First-principles data

When cubic PtSnSe (P213) (T = 600 K) is calculated with DFT (r2SCAN), the cubic anharmonic force as a percentage of the harmonic force at classical thermal displacements is 21, the percentage contribution of four-phonon processes to the scattering of heat-carrying phonons is 5 and the percentage of lattice thermal conductivity from wave-like tunnelling is 2.